MnFe$_2$Ge in Fm$\bar{3}$m, cubic | PBEsol (remark: other calculations of this phase find no net moment) | net magnetic moment 3.01 μB/formula unit
MnRu4CuGa2 in P4/mmm | PBEsol (remark: another spin order may be lower) | net magnetic moment 2.17 μB/formula unit
Zr7Te6 in Immm | r2SCAN+rVV10 | net magnetic moment 0.00 μB/formula unit
La$_{11}$Au$_{12}$Bi$_{16}$Sb in P$\bar{4}$, tetragonal | PBEsol | net magnetic moment 0.00 μB/formula unit